DFT results

| crystal | symmetry | case | theory | remark | highest phonon wavenumber at q = 0 (without LO–TO splitting) [cm⁻¹] |
|---|---|---|---|---|---|
| La5ScSb6 | C2/m | - | PET-MAD-S 1.6 (machine-learned potential) | without LO-TO splitting | 136 |
| Fe2Co3Si | P-3m1 | - | HSE06 hybrid DFT | without LO-TO splitting | 316 |
| BaSr2CaSe4 | Cmmm | -0.75% biaxial strain in the (010) plane | r2SCAN meta-GGA | without LO-TO splitting | 203 |
| KCu3Se2 | C2/m | - | r2SCAN meta-GGA | has imaginary modes; without LO-TO splitting | 221 |
| Hf8Pt | I4/mmm | - | SevenNet-l3i5 (machine-learned potential) | without LO-TO splitting | 133 |
| N3SO2F | Cc | at 1.5 GPa | rVV10 | without LO-TO splitting | 2175 |
| C40 vanadium disilicide | P6_222 | uniaxial strain ε = -1.2% along [11-20] | GGA-PBEsol | without LO-TO splitting | 429 |
| Ba2SrBN3 | P4/mmm | - | r2SCAN meta-GGA | has imaginary modes; without LO-TO splitting | 1674 |